Simulation summary

crystal; space group; method; result; measured
ZrNiAl2; Cmcm; r2SCAN; "energy above the hull (EAH) 5 meV atom⁻¹; E_coh per atom 5.05 eV per atom; N(EF) 0.36 per eV per atom; γ_bare 3.40 mJ/(mol K²); crystal density 5.41 g/cm^3"; -
NbGe2; P6222; PET-MAD, by thermodynamic integration; "melting point predicted by a universal machine-learning interatomic potential 1752 K; latent heat of fusion (universal MLIP) 100.8 kJ/mol; volume change on fusion calculated with a universal interatomic potential 12.5 %"; melting point = 1670 °C (congruent)